First-principles data

With r²SCAN+rVV10 with HSE06 band edges, we obtain for cubic SrS(100) deposited on orthorhombic CsS(011) a valence-band offset (film minus the substrate) of -1.07 eV and a conduction-band offset (film minus the substrate) of -0.360 eV.
With r²SCAN+rVV10 with HSE06 band edges, we obtain for tetragonal InGaP2(001) [zincblende (100)] deposited on orthorhombic AgCuS(110), coincidence cell 2 a valence-band offset (film minus the substrate) of 0.140 eV and a conduction-band offset (film minus the substrate) of 0.791 eV.
Calculations on Fm-3m NaBr(100) on I4/mmm Ba2SnO4(001) with r²SCAN+rVV10 with HSE06 band edges yield a valence-band offset (film minus the substrate) of 0.0225 eV and a conduction-band offset (film minus the substrate) of 0.938 eV.
With r²SCAN+rVV10 with HSE06 band edges, we obtain for cubic PbS(110) deposited on cubic Bi2Sn2O7(110) a valence-band offset (film minus the substrate) of 2.80 eV.
With r²SCAN+rVV10 with HSE06 band edges, we obtain for tetragonal Ca4P2O(001) deposited on hexagonal Na3Sb(0001) a valence-band offset (film minus the substrate) of -0.31 eV and a conduction-band offset (film minus the substrate) of 0.84 eV.
Calculations on orthorhombic Ta3I7(110) deposited on tetragonal NbBO4(100) with r²SCAN+rVV10 with HSE06 band edges yield a valence-band offset (film minus the substrate) of 2.61 eV and a conduction-band offset (film minus the substrate) of -0.45 eV.
Calculations on monoclinic SrBi2O4(100) deposited on cubic ZnGa2O4(110) with r²SCAN+rVV10 with HSE06 band edges yield a valence-band offset (film minus the substrate) of 1.95 eV and a conduction-band offset (film minus the substrate) of 1.07 eV.
Calculations on rhombohedral YOF(01-12) deposited on cubic LiBr(100), coincidence cell 2 with r²SCAN+rVV10 with HSE06 band edges yield a valence-band offset (film minus the substrate) of -1.52 eV and a conduction-band offset (film minus the substrate) of -0.995 eV.
With r²SCAN+rVV10 with HSE06 band edges, we obtain for tetragonal BiOBr(001) deposited on cubic VFeSb(110) a valence-band offset (film minus the substrate) of -2.66 eV.
With r²SCAN+rVV10 with HSE06 band edges, we obtain for R-3m Ca2AsI(0001) on F-43m AlP(111)A a valence-band offset (film minus the substrate) of 1.14 eV and a conduction-band offset (film minus the substrate) of 0.98 eV.
With r²SCAN+rVV10 with HSE06 band edges, we obtain for P-421m BaTe3(001) on P4/nmm BaHfN2(001) a valence-band offset (film minus the substrate) of -0.931 eV and a conduction-band offset (film minus the substrate) of -1.69 eV.
Calculations on Fm-3m CeO2(111) on P63/mmc BN(0001), fit 2 with r²SCAN+rVV10 with HSE06 band edges yield a valence-band offset (film minus the substrate) of -1.29 eV and a conduction-band offset (film minus the substrate) of -3.33 eV.
Calculations on orthorhombic NaMgF3(010) deposited on trigonal Si3N4(10-10), coincidence cell 2 with r²SCAN+rVV10 with HSE06 band edges yield a valence-band offset (film minus the substrate) of -4.52 eV and a conduction-band offset (film minus the substrate) of -1.06 eV.
With r²SCAN+rVV10 with HSE06 band edges, we obtain for orthorhombic GeSe(100) deposited on cubic ScPtSb(110) a valence-band offset (film minus the substrate) of -0.855 eV and a conduction-band offset (film minus the substrate) of -0.301 eV.
Calculations on tetragonal AgInS2(101) deposited on orthorhombic ZnCl2(010) with r²SCAN+rVV10 with HSE06 band edges yield a valence-band offset (film minus the substrate) of 2.35 eV and a conduction-band offset (film minus the substrate) of -1.76 eV.
Calculations on I-42d AgAlSe2(101) on I-42d CuInSe2(101) with r²SCAN+rVV10 with HSE06 band edges (remark: not checked against measurements) yield a valence-band offset (film minus the substrate) of -0.76 eV and a conduction-band offset (film minus the substrate) of 0.82 eV.
With r²SCAN+rVV10 with HSE06 band edges, we obtain for orthorhombic Sb2Se3(101) deposited on tetragonal CuInS2(110), coincidence cell 2 a valence-band offset (film minus the substrate) of -0.510 eV and a conduction-band offset (film minus the substrate) of -0.357 eV.
Calculations on P-3m1 CaMg2Sb2(0001) on F-43m GaAs(110), fit 3 with r²SCAN+rVV10 with HSE06 band edges yield a valence-band offset (film minus the substrate) of 0.349 eV and a conduction-band offset (film minus the substrate) of 0.218 eV.
Calculations on orthorhombic Te2SO7(010) deposited on tetragonal ZrSiO4(110) with r²SCAN+rVV10 with HSE06 band edges yield a valence-band offset (film minus the substrate) of -0.91 eV and a conduction-band offset (film minus the substrate) of -2.58 eV.
With r²SCAN+rVV10 with HSE06 band edges, we obtain for orthorhombic CoAsS(010) deposited on hexagonal InN(10-10) a valence-band offset (film minus the substrate) of 0.50 eV and a conduction-band offset (film minus the substrate) of 1.60 eV.
With r²SCAN+rVV10 with HSE06 band edges, we obtain for cubic ScAuSn(110) deposited on orthorhombic Sb2Se3(100) a valence-band offset (film minus the substrate) of 0.88 eV and a conduction-band offset (film minus the substrate) of -0.31 eV.
Calculations on trigonal SrMg2As2(0001) deposited on tetragonal Ga2AsP(100) [zincblende (110)] with r²SCAN+rVV10 with HSE06 band edges yield a valence-band offset (film minus the substrate) of -0.32 eV and a conduction-band offset (film minus the substrate) of -0.22 eV.
Calculations on Pnma K2SO4(001) on I-42d CaGeN2(100) with r²SCAN+rVV10 with HSE06 band edges yield a valence-band offset (film minus the substrate) of -2.53 eV and a conduction-band offset (film minus the substrate) of 1.05 eV.
Calculations on cubic InP(100) deposited on cubic CdSe(100), coincidence cell 4 with HSE06 yield a valence-band offset (film minus the substrate) of 0.10 eV.
With r²SCAN+rVV10 with HSE06 band edges, we obtain for F-43m GaSb(110) on F-43m AlP(110) a valence-band offset (film minus the substrate) of 1.32 eV and a conduction-band offset (film minus the substrate) of -0.33 eV.
Calculations on orthorhombic RuSb2(110) deposited on cubic GaP(110) with r²SCAN+rVV10 with HSE06 band edges yield a valence-band offset (film minus the substrate) of 0.30 eV and a conduction-band offset (film minus the substrate) of -1.39 eV.
Calculations on orthorhombic NdScO3(001) deposited on orthorhombic SrSnO3(001) with r²SCAN+rVV10 with HSE06 band edges (remark: 4f levels left out) yield a valence-band offset (film minus the substrate) of 0.50 eV and a conduction-band offset (film minus the substrate) of 3.04 eV.
Calculations on cubic ZrO2(110) deposited on tetragonal SrMoO4(101) with r²SCAN+rVV10 with HSE06 band edges yield a valence-band offset (film minus the substrate) of 1.14 eV and a conduction-band offset (film minus the substrate) of 0.954 eV.
Calculations on hexagonal MgMoN2(0001) deposited on cubic ZnGa2O4(111) with r²SCAN+rVV10 with HSE06 band edges yield a valence-band offset (film minus the substrate) of 4.19 eV and a conduction-band offset (film minus the substrate) of 1.05 eV.
Calculations on cubic CdTe(110) deposited on cubic InSb(110) with HSE06 yield a valence-band offset (film minus the substrate) of -0.76 eV. In the lab, the interface of InSb with CdTe shows a valence band offset of 0.87 eV (InSb's edge is the higher).
Calculations on P42/mnm TiO2(101) on Imm2 SrSi6N8(010), fit 3 with r²SCAN+rVV10 with HSE06 band edges yield a valence-band offset (film minus the substrate) of -1.18 eV and a conduction-band offset (film minus the substrate) of -2.25 eV.
With r²SCAN+rVV10 with HSE06 band edges, we obtain for cubic NaBr(100) deposited on cubic CsPbCl3(100) a valence-band offset (film minus the substrate) of -1.83 eV and a conduction-band offset (film minus the substrate) of 1.96 eV.